Simulation summary

crystal & symmetry & theory & modulus of elasticity in shear [GPa] & Young modulus [GPa] & Poisson ratio (ν) & mass density [g/cm^3] & bulk modulus of elasticity [GPa] & Ranganathan–Ostoja-Starzewski anisotropy index \\
\hline
TbBa2SbO6 & Fm-3m & r²SCAN & 85.7 & 215 & 0.25 & 7.15 & 145 & 0.17 \\
Na3CoC2O6Cl & Fd-3 & r²SCAN+U & 30.8 & 77.9 & 0.26 & 2.75 & 55.1 & 0.13 \\
LaY2S4 & Cmcm & r²SCAN & 38.8 & 100 & 0.29 & 4.39 & 78.0 & 0.33 \\
SnGa4 & C2/m & r²SCAN & 13.3 & 36.8 & 0.38 & 6.21 & 50.8 & 0.33 \\
ZnSc2S4 & Fd-3m & r²SCAN & 37.1 & 96.8 & 0.30 & 3.26 & 82.3 & 0.28 \\
InIrTiMg & F-43m & r²SCAN & 45.0 & 122 & 0.36 & 9.50 & 147 & 2.9 \\
rock-salt neodymium antimonide & - & r²SCAN+rVV10 & 37.6 & 93.7 & 0.25 & 6.84 & 61.7 & 1.5 \\
Nb5Ta & Cmmm & r²SCAN & 32.2 & 91.2 & 0.42 & 9.91 & 180 & 1.4 \\